Computed values

Al2TaNbS8 (C2) by DFT (PBEsol) -> unit-cell volume 590.3 Å³, number of formula units Z 2
Cs2NaAu (R-3m) by DFT (PBE) -> unit-cell volume (hexagonal axes) 746.2 Å³, number of atoms in the cell 12
KCl (P63/mmc) by PET-OMat-S (machine-learned potential) -> unit cell volume 159.6 Å³, number of atoms in the cell 4, volume per atom 39.89 Å³
HfPdNi2Si4 (Pm) by DFT (PBEsol) -> volume of the unit cell 108.4 Å³, number of formula units Z 1
InGaAs2 (P3m1) by r2SCAN meta-GGA -> unit-cell volume (12 atoms) 307.2 Å³
LiYbCu2P2 (P-3m1) by DFT (PBEsol) -> unit cell volume 85.51 Å³, number of atoms in the cell 6
Rb6TeSe5 (P31m) by DFT (PBEsol) -> unit cell volume (Z = 1) 463.9 Å³
VMn (Pm-3m) by r2SCAN meta-GGA -> volume of the conventional unit cell 26.34 Å³, number of formula units Z 1, volume per atom 13.17 Å³
RbKTe (P4/nmm) by DFT (PBEsol) -> conventional cell volume 257.7 Å³, number of atoms in the cell 6
VSiCSn (P3m1) by PET-OMat-S (machine-learned potential) -> unit cell volume (4 atoms) 71.34 Å³
TiVO4 (P2) by PET-OMat-S (machine-learned potential) -> unit cell volume (18 atoms) 360.3 Å³
Th3Be2GaSi4 (P-3m1) by r2SCAN meta-GGA -> unit cell volume (20 atoms) 394.0 Å³, volume per atom 19.70 Å³
Ti2GeO6 (P42/mnm) by SevenNet-0+D3(BJ) (machine-learned potential) -> unit cell volume 184.1 Å³, number of formula units Z 2
HfNbRh6 (P4/mmm) by r2SCAN meta-GGA -> cell volume (Z = 1) 117.7 Å³, volume per atom 14.72 Å³
Y2Ag5Si2 (P4/mmm) by DFT (PBEsol) -> unit cell volume 168.7 Å³, number of formula units Z 1
IrMoO5 (Amm2) by DFT (PBE) -> cell volume 185.1 Å³, number of formula units Z 2